Simulation summary

r²SCAN+U predicts that NiAl₂GeO₆ (R3, rhombohedral) has a heat capacity Cv at 50 K of 8 J/(mol K), a heat capacity Cv at 100 K of 41 J/(mol K), a heat capacity Cv at 200 K of 119 J/(mol K), a heat capacity Cv at 298 K of 169 J/(mol K), a heat capacity Cv at 600 K of 224 J/(mol K) and a heat capacity Cv at 1000 K of 240 J/(mol K). DFT-r2SCAN gives Ga₂Se₂S (Cc, monoclinic) a heat capacity Cv at 50 K of 38.5 J/(mol K), a heat capacity Cv at 100 K of 75.5 J/(mol K), a heat capacity Cv at 200 K of 106.0 J/(mol K), a heat capacity Cv at 298 K of 115.5 J/(mol K), a heat capacity Cv at 600 K of 122.0 J/(mol K) and a heat capacity Cv at 1000 K of 124.0 J/(mol K). r²SCAN+rVV10 gives Bi₃AsTe₆ (R3m, rhombohedral) a heat capacity Cv at 50 K of 155 J/(mol K), a heat capacity Cv at 100 K of 218 J/(mol K), a heat capacity Cv at 200 K of 241 J/(mol K), a heat capacity Cv at 298 K of 245 J/(mol K), a heat capacity Cv at 600 K of 248 J/(mol K) and a heat capacity Cv at 1000 K of 249 J/(mol K). DFT-r2SCAN predicts that MgCdS2 (P-4m2) has a heat capacity Cv at 50 K of 25.6 J/(mol K), a heat capacity Cv at 100 K of 51.6 J/(mol K), a heat capacity Cv at 200 K of 80.4 J/(mol K), a heat capacity Cv at 298 K of 90.0 J/(mol K), a heat capacity Cv at 600 K of 97.2 J/(mol K) and a heat capacity Cv at 1000 K of 98.8 J/(mol K). DFT-r2SCAN gives Tb(SO₄)F·H₂O (P2₁/c, monoclinic) a heat capacity Cv at 50 K of 27 J/(mol K), a heat capacity Cv at 100 K of 70 J/(mol K), a heat capacity Cv at 200 K of 124 J/(mol K), a heat capacity Cv at 298 K of 156 J/(mol K), a heat capacity Cv at 600 K of 201 J/(mol K) and a heat capacity Cv at 1000 K of 221 J/(mol K). Experimentally, MoO3 (orthorhombic, Pnma) has a heat capacity of 75 J/(mol K) (298 K). DFT-r2SCAN gives β-molybdic oxide (MoO3) a heat capacity Cv at 50 K of 10.8 J/(mol K), a heat capacity Cv at 100 K of 30.4 J/(mol K), a heat capacity Cv at 200 K of 57.6 J/(mol K), a heat capacity Cv at 298 K of 72.0 J/(mol K), a heat capacity Cv at 600 K of 90.0 J/(mol K) and a heat capacity Cv at 1000 K of 96.0 J/(mol K). When Ag2SO4 (Fddd) is measured, the heat capacity is 131 J/(mol K) (298 K). DFT-r2SCAN gives orthorhombic silver(I) sulfate (Ag2SO4) (Fddd, orthorhombic) a heat capacity Cv at 50 K of 53.2 J/(mol K), a heat capacity Cv at 100 K of 81.9 J/(mol K), a heat capacity Cv at 200 K of 109.2 J/(mol K), a heat capacity Cv at 298 K of 127.4 J/(mol K), a heat capacity Cv at 600 K of 155.4 J/(mol K) and a heat capacity Cv at 1000 K of 166.6 J/(mol K). DFT-r2SCAN gives CuCrHfS₄ (Imma, orthorhombic) a heat capacity Cv at 50 K of 35.7 J/(mol K), a heat capacity Cv at 100 K of 85.4 J/(mol K), a heat capacity Cv at 200 K of 139.3 J/(mol K), a heat capacity Cv at 298 K of 156.8 J/(mol K), a heat capacity Cv at 600 K of 170.1 J/(mol K) and a heat capacity Cv at 1000 K of 172.9 J/(mol K).